DFT results

MPB, on r²SCAN+rVV10 with the gap of HSE06 gives wurtzite AlAs (P63mc) a lower wavelength bound of a waveguide's anomalous-dispersion regime of 655 nm.
DFT-HSE06 predicts that Ba2Ir2CoRhB4 (C222) has a DOS within ~0.4 eV of EF of 0.169 states/eV per atom, a G_Hill of 63.29 GPa, a Young's modulus (Voigt–Reuss–Hill average) of 157.7 GPa, a frequency of the highest optical mode at Γ in the computed cell of 761.6 cm-1, an enthalpy of mixing ΔH_mix from the I-4m2 end members BaIrRhB2 and BaIrCoB2 of 1.407 meV atom⁻¹ and a νH of 0.246.
r²SCAN with hybrid band edges predicts that the 4H-SiC/amorphous Zr0.7La0.3O1.85 interface (remark: a learned potential made the glass) has a valence band offset Ev(4H-SiC) − Ev(Zr0.7La0.3O1.85) of 2.41 eV.
DFT-r2SCAN gives GaAl4N5 (I-4) (under 5 GPa pressure) a lowest Γ-point phonon frequency excluding acoustic modes (imaginary reported as negative) of 258.1 cm-1, an average κL at 300 K of 116.4 W/m-K, an in-plane (⊥ c) lattice thermal conductivity at 300 K of 119.8 W/m-K, a lattice thermal conductivity in the c direction at 300 K of 109.6 W/m-K and an isotopically pure lattice thermal conductivity κ_pure at 300 K, averaged over x, y and z of 120.8 W/m-K.
DFT-r2SCAN gives LaTa(PO4)2(SO4) (Cc) a computed direct gap Eg,dir with spin-orbit coupling included of 3.59 eV.
DFT-r2SCAN predicts that Ba2Pd4In3Sb (P-4m2) has a ρλ along the worst axis of 60.1 ×10⁻¹⁶ Ω m².
r²SCAN+rVV10 gives RbLiNpTe3 (Cmcm) an E_hull of 36 meV atom⁻¹, a cohesive energy of 3.70 eV atom⁻¹, a ρ of 5.82 g/cm^3 and a heat of formation with spin-orbit effects included of -1.215 eV atom⁻¹.
DFT-r2SCAN predicts that Zr6Fe7Al16 (Fm-3m) has a minimum Fe–Al interatomic distance of 2.48 Å and a minimum Zr–Al interatomic distance of 2.87 Å.